{"compound": "orthorhombic GeI3Cl", "space_group": "Pmn21, orthorhombic", "method": "r2SCAN+rVV10", "energy above hull (E_hull) [meV atom⁻¹]": 30, "atomisation energy per atom [eV atom⁻¹]": 2.43, "ρ [g cm⁻³]": 3.84, "E_form (SOC) [eV atom⁻¹]": -0.478}
{"compound": "orthorhombic ZrMnRb2S4", "space_group": "Fddd, orthorhombic", "method": "r2SCAN+rVV10", "energy above hull (E_hull) [meV atom⁻¹]": 112, "atomisation energy per atom [eV atom⁻¹]": 4.41, "ρ [g cm⁻³]": 3.05}
{"compound": "Cs2MoC2O4S5", "space_group": "Pna21", "method": "DFT (r2SCAN)", "energy above hull (E_hull) [meV atom⁻¹]": 110, "atomisation energy per atom [eV atom⁻¹]": 4.58, "ρ [g cm⁻³]": 3.15}
{"compound": "monoclinic Pt2NaK3O6", "space_group": "C2/m, monoclinic", "method": "DFT (r2SCAN)", "energy above hull (E_hull) [meV atom⁻¹]": 15, "atomisation energy per atom [eV atom⁻¹]": 3.91, "ρ [g cm⁻³]": 6.58, "E_form (SOC) [eV atom⁻¹]": -1.260}
{"compound": "rhombohedral PbSrLi2Cl6", "space_group": "R3, rhombohedral", "method": "r2SCAN+rVV10", "energy above hull (E_hull) [meV atom⁻¹]": 47, "atomisation energy per atom [eV atom⁻¹]": 3.74, "ρ [g cm⁻³]": 3.66, "E_form (SOC) [eV atom⁻¹]": -2.090}
{"compound": "NaGaTeSe", "space_group": "Cc", "method": "r2SCAN+rVV10", "energy above hull (E_hull) [meV atom⁻¹]": 16, "atomisation energy per atom [eV atom⁻¹]": 3.18, "ρ [g cm⁻³]": 4.33, "E_form (SOC) [eV atom⁻¹]": -0.837}
{"compound": "Li3ScP2", "space_group": "P-3m1", "method": "DFT (r2SCAN)", "energy above hull (E_hull) [meV atom⁻¹]": 29, "atomisation energy per atom [eV atom⁻¹]": 3.66, "ρ [g cm⁻³]": 2.42}
{"compound": "orthorhombic NbSrH5", "space_group": "Pnnm, orthorhombic", "method": "DFT (r2SCAN)", "energy above hull (E_hull) [meV atom⁻¹]": 0.0, "atomisation energy per atom [eV atom⁻¹]": 3.28, "ρ [g cm⁻³]": 3.96}
{"compound": "triclinic ZnCu2O4", "space_group": "P-1, triclinic", "method": "DFT (r2SCAN)", "energy above hull (E_hull) [meV atom⁻¹]": 43, "atomisation energy per atom [eV atom⁻¹]": 3.83, "ρ [g cm⁻³]": 5.98}
{"compound": "tetragonal SnBaRb2Te4", "space_group": "I-42m, tetragonal", "method": "r2SCAN+rVV10", "energy above hull (E_hull) [meV atom⁻¹]": 12, "atomisation energy per atom [eV atom⁻¹]": 3.32, "ρ [g cm⁻³]": 4.98, "E_form (SOC) [eV atom⁻¹]": -1.149}
{"compound": "ZnGa2SiAs4", "space_group": "I-42m", "method": "DFT (r2SCAN)", "energy above hull (E_hull) [meV atom⁻¹]": 1, "atomisation energy per atom [eV atom⁻¹]": 3.28, "ρ [g cm⁻³]": 5.00}
{"compound": "monoclinic TmSm2Na3S6", "space_group": "C2/m, monoclinic", "method": "DFT (r2SCAN)", "remark": "4f levels left out", "energy above hull (E_hull) [meV atom⁻¹]": 4, "ρ [g cm⁻³]": 4.38}
{"compound": "monoclinic BeRbAs", "space_group": "C2/m, monoclinic", "method": "r2SCAN+rVV10", "energy above hull (E_hull) [meV atom⁻¹]": 0.0, "atomisation energy per atom [eV atom⁻¹]": 3.15, "ρ [g cm⁻³]": 3.61}
{"compound": "Cs2RbAsO4", "space_group": "Imm2", "method": "DFT (r2SCAN)", "energy above hull (E_hull) [meV atom⁻¹]": 38, "atomisation energy per atom [eV atom⁻¹]": 3.86, "ρ [g cm⁻³]": 4.37}
{"compound": "monoclinic Cu2LiNaO4", "space_group": "Cm, monoclinic", "method": "DFT (r2SCAN)", "energy above hull (E_hull) [meV atom⁻¹]": 45, "atomisation energy per atom [eV atom⁻¹]": 3.90, "ρ [g cm⁻³]": 4.10}
{"compound": "LiInSeS", "space_group": "I212121", "method": "DFT (r2SCAN)", "energy above hull (E_hull) [meV atom⁻¹]": 4, "atomisation energy per atom [eV atom⁻¹]": 3.45, "ρ [g cm⁻³]": 3.95}